Computed values

amorphous Al2O3-ZrO2-BaO (molar ratio 33.3:46.7:20) was studied in DFT-r2SCAN (remark: a learned potential made the glass), where its static k value equals 14.334.

amorphous Nb2O5-ZrO2 (molar ratio 33.3:66.7) was studied in DFT-r2SCAN (remark: a learned potential made the glass), where its static k value equals 22.413.

amorphous SnO2-In2O3-Ga2O3 (26.7 mol% In2O3 and 10.3 mol% Ga2O3, balance SnO2) was studied in DFT-r2SCAN (remark: a learned potential made the glass), where its static k value equals 15.388.

Within DFT-r2SCAN, amorphous In2O3-Ga2O3-SnO2 (33.3 mol% Ga2O3 and 9.5 mol% SnO2, balance In2O3) (remark: a learned potential made the glass) is found to have a static k value of 15.748.

amorphous SiO2-Al2O3 (molar ratio 95.3:4.7) was studied in DFT-r2SCAN (remark: a learned potential made the glass), where its static k value equals 3.972.

amorphous S58Ge27Ag15 was studied in DFT-r2SCAN (remark: a learned potential made the glass), where its static k value equals 10.5.

Within DFT-r2SCAN, amorphous Si0.61Mg0.39O1.05N0.37 (remark: a learned potential made the glass) is found to have a static k value of 7.422.

amorphous Si92La8 oxide was studied in DFT-r2SCAN (remark: a learned potential made the glass), where its static k value equals 4.958.